Calculated properties

r²SCAN+rVV10 shifted to the HSE06 gap gives CaAl2Si2-type BaMg2As2 (P-3m1) a calculated absorption onset relative to the band gap of 0.57 eV, a photon energy at which the direct absorption coefficient reaches 10 μm⁻¹ of 2.32 eV, an optical absorption coefficient for vertical transitions at a wavelength of 589 nm of 0.00 per μm and an ideal solar cell efficiency η (thickness L = 0.5 μm, direct absorption) of 12.5 %.
r²SCAN shifted to the HSE06 gap predicts that IrSbP (P21/c) has a calculated absorption onset relative to the band gap of 0.16 eV, a photon energy at which the direct absorption coefficient reaches 10 μm⁻¹ of 1.98 eV, an optical absorption coefficient for vertical transitions at a wavelength of 589 nm of 20 per μm and an ideal solar cell efficiency η (thickness L = 0.5 μm, direct absorption) of 27.6 %.